DFT results

Calculations on the PtSSe/WSi2N4 vdW heterojunction with r2SCAN+rVV10 with HSE06 band edges yield an electron barrier from the lower sheet into the upper of -0.904 eV.